First-principles data

Cr1 Cu1 Se4 Ti1 (Imma, orthorhombic) was studied in r2SCAN meta-GGA, where its bulk modulus equals 80 GPa.
C22H34Al2N2 (P-1) was studied in r²SCAN+rVV10, where its electrons per atom (filled shells, C 2p) equals 3.1 and its band centre from the valence band top (filled shells, C 2p) equals -3.98 eV.
Within r²SCAN with spin–orbit coupling, Au1 Fe1 La2 N1 (P4/mmm, tetragonal) is found to have an orbital moments (spins along c, Fe) of 0.077 μB, an orbital moments (spins along a, Fe) of 0.036 μB and an orbital moments (spins along a, Au) of -0.003 μB.
As2 Hf1 Nb1 Te2 (Imm2, orthorhombic) was studied in r2SCAN meta-GGA, where its unscreened plasma energy of free electrons equals 3.68 eV, its least unscreened plasma energy over polarisations equals 2.31 eV, its lowest plasmon equals 18.97 eV, its sunlight absorbed by an opaque piece equals 54 %, its daylight through a 10 nm film equals 27 % and its width of hyperbolic range equals 0.50 eV.
Within r²SCAN+rVV10, Pb1 Pu1 Rb2 S4 (P2/m, monoclinic) is found to have an electron mass (along b) of 3.5 m_e and an electron mass (along c) of 19 m_e.
Within r²SCAN+rVV10, Bi4GeSe7 (P-3m1) is found to have a highest mode slope of 3.0 cm-1/GPa, a highest mode Gruneisen parameter of 0.54, a least Gruneisen parameter of modes from 50 cm-1 of 0.2 and a bulk modulus of 33 GPa.
Within HSE06 hybrid DFT, In1 Zr2 (P6<sub>3</sub>/mmc, hexagonal) (remark: without LO-TO splitting) is found to have a highest zone-center phonon of 213 cm-1.
Within mBJ, Al4 S1 Se4 Te1 (Pmm2, orthorhombic) (+3% biaxial strain in the (100) plane, other dimensions held) is found to have an electron effective mass of 0.31 m_e.
Within derived from the RPA on the volume (on r²SCAN's orbitals), RbLiTe (P4/nmm) is found to have a density by the RPA of 3.871 g/cm³.
Substitutional nitrogen on the oxygen site complexed with substitutional nitrogen on the oxygen site in quartz-type GeO<sub>2</sub> was studied in PBE0, where its transition level above valence band (+1/0) equals 3.53 eV and its transition level above valence band (0/-2) equals 4.76 eV.
Ta substituting for V (next to 6 Al and 6 V) in V5Al4 (I4/mmm) (1 in 15) was studied in DFT-LDA, where its density of states within about 0.4 eV of the Fermi level equals 0.720 states/eV per atom.
Sc1 Te6 Tl9 (I4/m, tetragonal) was studied in r²SCAN+rVV10, where its band centre from the valence band top (filled shells, Te 5s) equals -10.71 eV, its electrons per atom (filled shells, Te 5p) equals 4.4 and its band centre from the valence band top (filled shells, Te 5p) equals -2.03 eV.